| Crystal | Symmetry | Functional | Remark | Magnetic moment [μB per formula unit] |
|---|---|---|---|---|
| SmNiBi2 | P21/m | r²SCAN | 4f moments left out | 0.00 |
| PdHoGe | Imm2 | r²SCAN | 4f moments left out | 0.00 |
| SnIn<sub>2</sub>ZnSb<sub>4</sub> | I-42m | r2SCAN+rVV10 | - | 0.00 |
| RuLaP | P6<sub>3</sub>/mmc | GGA-PBEsol | - | 0.00 |
| CsPd2Sn | Pmmn | r²SCAN | - | 0.00 |
| MnAg<sub>2</sub>SO<sub>6</sub> | R3 | GGA-PBEsol | another spin order may be lower | 3.0 |
| RuMnSr<sub>4</sub>O<sub>8</sub> | Cmmm | r2SCAN+U | - | 0.00 |
| MnLaSi<sub>2</sub> | Cmcm | SCAN | other calculations of this phase find no net moment | 2.02 |
| PuTl<sub>3</sub>Cl<sub>6</sub> | P2<sub>1</sub>/c | r2SCAN+U | - | 5.0 |
| CrBe<sub>2</sub>LiO<sub>4</sub> | P3m1 | r2SCAN+U | - | 0.00 |
| PtOsBaO<sub>6</sub> | P-31c | r²SCAN | another spin order may be lower | 2.00 |
| Y<sub>4</sub>N<sub>3</sub>S | R-3m | r2SCAN+rVV10 | - | 0.00 |
| FeCoNi6 | Fm-3m | GAM | - | 9.15 |
| TiAlLaSrO<sub>6</sub> | F-43m | r²SCAN | - | 0.00 |
| Os<sub>2</sub>ZrHf | Fm-3m | r²SCAN | - | 0.00 |
| VCe<sub>3</sub>Rb<sub>4</sub>S<sub>8</sub> | R-3m | r2SCAN+rVV10 | - | 5.00 |
| CoErGe | Pnma | r²SCAN | 4f moments left out | 0.00 |
| defect chalcopyrite Ga<sub>2</sub>MnSe<sub>4</sub> | - | LDA | other calculations of this phase find no net moment | 5.00 |
| CaCo2AsN | Cmcm | r2SCAN+rVV10 | - | 0.00 |
| Hf<sub>2</sub>Cs<sub>2</sub>O<sub>5</sub> | C2/m | HSE | - | 0.00 |
| Ru<sub>2</sub>VSc | Fm-3m | r²SCAN | - | 0.00 |
| Ba2ZrTe2Se2 | Pbam | r2SCAN+rVV10 | - | 0.00 |
| ZnSe | Pbam | r2SCAN+rVV10 | - | 0.00 |
| Al<sub>2</sub>Ni<sub>3</sub>Ta | Cmmm | r²SCAN | - | 0.00 |
| BeCe<sub>6</sub>O<sub>12</sub> | R-3 | GGA-PBEsol | - | 2.00 |
| TlZr<sub>3</sub> | Pm-3m | r2SCAN+rVV10 | - | 0.00 |
| Al<sub>3</sub>Li<sub>2</sub>AsO<sub>8</sub> | R-3m | r²SCAN | - | 0.00 |
| NiMgGe<sub>2</sub>O<sub>6</sub> | C2/c | r2SCAN+U | - | 0.00 |
| Ti<sub>10</sub>O<sub>19</sub> | C2/m | r²SCAN | - | 0.00 |
| IrB<sub>2</sub> | C2/m | r2SCAN+rVV10 | - | 0.00 |
| Tl2Cu2SiTe4 | Ibam | r2SCAN+rVV10 | - | 0.00 |
| Ru<sub>16</sub>Si<sub>15</sub>Te | Fm-3m | r²SCAN | - | 0.00 |